Interstitial O in scheelite ZrGeO$_4$ (in the growth regime where the defect forms most readily) was studied in r²SCAN with HSE06 band edges, where its defect formation energy at the valence band maximum (q = +2) equals 1.57 eV, its defect formation energy at the valence band maximum (q = +1) equals 2.35 eV, its defect formation energy at the valence band maximum (q = 0) equals 3.46 eV, its defect formation energy at the valence band maximum (q = -1) equals 6.89 eV and its defect formation energy at the valence band maximum (q = -2) equals 9.10 eV.

Within r²SCAN with HSE06 band edges, Sn vacancy in Ag2MgSnS4 (space group P-42m) (in the growth that favours it most) (remark: further charges may be stable) is found to have a defect formation energy at the valence band maximum (q = -4) of 10.13 eV.

Al on the Si site in GeSiSe$_3$ (space group C2/m, #12) (in the growth regime where the defect forms most readily) was studied in r²SCAN+rVV10 with HSE06 band edges (remark: further charges may be stable), where its defect formation energy at the valence band maximum (q = 0) equals 0.44 eV and its defect formation energy at the valence band maximum (q = -1) equals 0.58 eV.

Within r²SCAN with HSE06 band edges, N on S's site in Mg3HgS4 (space group Pmn21) (site 4b at 0.24 0.34 0.13, in the growth that favours it most) (remark: further charges may be stable) is found to have a defect formation energy at the valence band maximum (q = +3) of 2.31 eV, a defect formation energy at the valence band maximum (q = +2) of 2.54 eV, a defect formation energy at the valence band maximum (q = +1) of 3.06 eV and a defect formation energy at the valence band maximum (q = -1) of 5.26 eV.

Within r²SCAN with HSE06 band edges, O vacancy in Ba3(AsO4)2 (space group R-3m) (site 18h at 0.16 0.84 0.57, in the growth that favours it most) (remark: further charges may be stable) is found to have a defect formation energy at the valence band maximum (q = +2) of -4.57 eV, a defect formation energy at the valence band maximum (q = +1) of -1.75 eV and a defect formation energy at the valence band maximum (q = 0) of 0.29 eV.

Within r²SCAN+rVV10 with HSE06 band edges, Ni on the Mg site in Mg$_2$Cd$_2$TeSe$_3$ (space group C2, #5) (in the growth regime where the defect forms most readily) is found to have a defect formation energy at the valence band maximum (q = +2) of 0.70 eV, a defect formation energy at the valence band maximum (q = +1) of 0.21 eV, a defect formation energy at the valence band maximum (q = 0) of 0.64 eV, a defect formation energy at the valence band maximum (q = -1) of 2.72 eV and a defect formation energy at the valence band maximum (q = -2) of 5.98 eV.

Interstitial Cd in ordered Cd$_{0.5}$Zn$_{0.5}$Se (space group Cm, #8) (in the growth regime where the defect forms most readily) was studied in r²SCAN+rVV10 with HSE06 band edges (remark: further charges may be stable), where its defect formation energy at the valence band maximum (q = +2) equals -0.55 eV and its defect formation energy at the valence band maximum (q = 0) equals 2.97 eV.

F on the S site in ordered Sc$_2$Se$_{0.5}$S$_{2.5}$ (space group C2/m, #12) (4i, frac. coords. 0.34 0 0.67, growth conditions minimizing the defect's E$_{form}$) was studied in r²SCAN with HSE06 band edges (remark: Its formation energy is below zero at every Fermi level, so either the crystal takes up this defect in bulk, or a competing phase that would limit it isn't listed), where its defect formation energy at the valence band maximum (q = +1) equals -1.34 eV and its defect formation energy at the valence band maximum (q = 0) equals -0.37 eV.